First-principles data

yttrium scandium gallium nitride (Y3Sc2GaN6) in P3m1 / PBEsol / cell volume V (Z = 1) 149.1 Å³
thallium indium selenide (TlInSe) in P31m / r²SCAN+rVV10 / cell volume V (Z = 3) 261.4 Å³
Ca-Sc-Ga compound CaSc3Ga4 in P4/mmm / r2SCAN / cell volume V (Z = 1) 158.2 Å³
Sr4Sn3O10 in I4/mmm / PBEsol / cell volume V (Z = 2) 475.2 Å³ / volume per atom 13.98 Å³
SrCaSn in P4/nmm / r²SCAN+rVV10 / cell volume V (6 atoms) 213.5 Å³ / volume per atom 35.58 Å³
Sc-Ni-Bi compound Sc2NiBi in Amm2 / r2SCAN / cell volume V 168.7 Å³ / number of formula units Z 2 / volume per atom 21.09 Å³
BeZn3SeTe3 in Amm2 / PBEsol / cell volume V 400.2 Å³ / number of formula units Z 2
hafnium telluride (Hf2Te) in I4/mmm / MS2 / cell volume V 126.6 Å³ / number of atoms in the cell 6